Calculated properties

## Mg6Ni2In in Immm
r²SCAN results
modulus of rigidity (G): 25.4 GPa
E-modulus: 65.1 GPa
Poisson's ratio ν: 0.28
calculated density: 3.67 g/cm³
bulk modulus under hydrostatic loading: 49.5 GPa
universal anisotropy: 1.2

## HfNiPd in I4mm
r²SCAN results
modulus of rigidity (G): 36.6 GPa
E-modulus: 102 GPa
Poisson's ratio ν: 0.40
calculated density: 12.4 g/cm³
bulk modulus under hydrostatic loading: 170 GPa
universal anisotropy: 12

## BaCaAu2Ga2 in P-3m1
r²SCAN results
modulus of rigidity (G): 18.9 GPa
E-modulus: 50.9 GPa
Poisson's ratio ν: 0.35
calculated density: 7.95 g/cm³
bulk modulus under hydrostatic loading: 54.4 GPa
universal anisotropy: 0.37

## Eu3Ga8 in Immm
r²SCAN results
modulus of rigidity (G): 36.3 GPa
E-modulus: 89.5 GPa
Poisson's ratio ν: 0.23
calculated density: 6.98 g/cm³
bulk modulus under hydrostatic loading: 53.3 GPa
universal anisotropy: 0.50